BaLi$_{2}$Te$_{2}$ (space group I4/mmm); PET-OMat-S+D3(BJ) (machine-learned potential); unit cell volume: 272.9 Å³; number of formula units Z: 2; volume per atom: 27.29 Å³
W; r²SCAN; unit cell volume: 31.44 Å³; number of atoms in the cell: 2
Sr$_{3}$Pd$_{2}$Bi$_{3}$ (space group Cmcm); r2SCAN+rVV10; unit cell volume (32 atoms): 912.3 Å³
AuYS$_{2}$ (space group P3m1); PET-MAD-S 1.6 (machine-learned potential); unit cell volume: 97.20 Å³; number of formula units Z: 1; volume per atom: 24.30 Å³
BaSrZr$_{2}$O$_{6}$ (space group Amm2); SevenNet-0+D3(BJ) (machine-learned potential); unit cell volume (20 atoms): 297.4 Å³; volume per atom: 14.87 Å³
Hg$_{4}$ZnSe$_{2}$Te$_{3}$ (space group R3m); Stillinger-Weber (force field); unit cell volume (hexagonal axes, 30 atoms): 903.3 Å³; volume per atom: 30.11 Å³
GeO2 (space group I41/amd); HSE06; unit cell volume (12 atoms): 123.7 Å³
NbW$_{2}$CN$_{2}$ (space group Cm); r2SCAN+D3(BJ)-ATM; unit cell volume: 124.9 Å³; number of formula units Z: 2